Compound & Symmetry & Case & Method & Result \\
\hline
InGa$_{2}$As$_{3}$ (indium gallium arsenide) & Cc & (101)-oriented surface, As termination above InGa$_{2}$As, from the bulk band edges & r2SCAN+rVV10 & surface electron affinity 4.46 eV \\
AlTiNbO$_{6}$ (aluminum titanium niobium oxide) & P4$_{2}$nm & - & r2SCAN & mean electronic permittivity 5.57 \\
Mg$_{2}$BN$_{2}$Br & C2/c & CB electrons & r2SCAN with spin–orbit coupling & Seebeck coefficient at 600 K (doping 1e+18 per cm³) -449 μV/K; Seebeck coefficient at 600 K (doping 1e+19 per cm³) -256 μV/K; Seebeck coefficient at 600 K (doping 1e+20 per cm³) -95 μV/K \\
HfGeS$_{3}$ & Pnma & temperature: 300 K & r2SCAN+rVV10 & frequency below which heat is carried in 100 nm grains (50%) 63 cm-1; frequency below which heat is carried in 100 nm grains (90%) 118 cm-1 \\